Simulation summary

We ran r2SCAN+rVV10 on Na2Ni2PdSe4 in C2/m and found that its Na2Pd3Se4–Na2Ni3Se4 mixing energy (Fmmm endmembers as reference) is -2.608 meV/atom.
We ran r2SCAN+rVV10 on BiCdSe2I in C2/m and found that its computed minimum direct band gap is 1.73 eV and its computed electronic band gap Eg with SOC included is 1.26 eV.
When RhFeNi2O6 in R3 is calculated with hybrid DFT (HSE06), the computed largest spacing between adjacent energy levels near the Fermi level is 1.142 eV, the computed ε(lowest unoccupied) − ε(highest occupied) is 0.502 eV and the maximum spin magnetic moment on a single atom is 4.080 μB.
When ordered In0.875Ga0.125As0.875Sb0.125 in Cm is calculated with hybrid DFT (HSE06), the computed largest spacing between adjacent energy levels near the Fermi level is 0.371 eV and the computed ε(lowest unoccupied) − ε(highest occupied) is 0.371 eV.